{"formula": "(100) NiCoGd3 surface", "sg": "C2/m", "case": "Ni-terminated, with Gd beneath", "xc": "r²SCAN", "moment within spheres of topmost atoms (Gd) [μB]": 7.29, "moment within spheres of topmost atoms (Co) [μB]": 1.43}
{"formula": "LiO2Cl", "sg": "C2/c", "xc": "GGA-PBEsol", "mean electron mass [m_e]": 0.89}